A Cd vacancy defect in HgCd$_2$Te$_3$ (space group Cmc2$_1$) was studied in r2SCAN+rVV10 with HSE06 band edges (remark: further charges may be stable), where its E(0/2−) - E$_{VBM}$ equals 0.32 eV and its E$_{CBM}$ - E(0/2−) equals 0.75 eV.